Computed values

Formula, Symmetry, Functional, Result
NdAuSb2, P4/nmm, "PBEsol, harmonic", "top of the phonon spectrum by PBEsol 162 cm⁻¹; most imaginary phonon (negative, or 0 if there is none) by PBEsol 0 cm⁻¹; lowest optical phonon at Γ (negative if imaginary) by PBEsol 42 cm⁻¹; mean frequency of Sb's vibrations by PBEsol 108 cm⁻¹; root-mean-square displacement of Sb along one axis at 298 K by PBEsol 0.096 Å; root-mean-square displacement of Sb along one axis at 0 K by PBEsol 0.0388 Å"
DyOF, R-3m, "PBEsol, harmonic", "top of the phonon spectrum by PBEsol 575 cm⁻¹; most imaginary phonon (negative, or 0 if there is none) by PBEsol 0 cm⁻¹; lowest optical phonon at Γ (negative if imaginary) by PBEsol 103 cm⁻¹"
NdAl2Ge2, P-3m1, "PBEsol, harmonic", "top of the phonon spectrum by PBEsol 307 cm⁻¹; most imaginary phonon (negative, or 0 if there is none) by PBEsol 0 cm⁻¹; lowest optical phonon at Γ (negative if imaginary) by PBEsol 105 cm⁻¹; mean frequency of Ge's vibrations by PBEsol 162 cm⁻¹; root-mean-square displacement of Ge along one axis at 298 K by PBEsol 0.087 Å; root-mean-square displacement of Ge along one axis at 0 K by PBEsol 0.0421 Å"
EuTaN2, R-3m, "PBEsol, harmonic", "top of the phonon spectrum by PBEsol 558 cm⁻¹; most imaginary phonon (negative, or 0 if there is none) by PBEsol 0 cm⁻¹; lowest optical phonon at Γ (negative if imaginary) by PBEsol 103 cm⁻¹"